orthorhombic MoTaSe4 (space group Pmma, #51) | r²SCAN+D3(BJ) | density of states within about 0.4 eV of the Fermi level: 0.513 states/eV per atom
tetragonal V5B2C (space group I4/mcm, #140), Ti atom occupying a vanadium lattice site (Ti_V) (8-fold site), x_Ti = 10% | GGA-PBEsol | density of states within about 0.4 eV of the Fermi level: 0.567 states/eV per atom
rhombohedral PdTe (space group R3m, #160) | SCAN | density of states within about 0.4 eV of the Fermi level: 0.456 states/eV per atom
tetragonal Zn2ZrSc (space group P4/mmm, #123) | HSE06 | density of states within about 0.4 eV of the Fermi level: 0.547 states/eV per atom